DFT results

compound & method & formation energy from the elements [eV atom⁻¹] & expt. \\
\hline
L12 ZrPt3 & SevenNet-l3i5 (machine-learned potential) & -1.02 & ZrPt3 (P63/mmc): formation enthalpy -552 kJ/mol (298 K) \\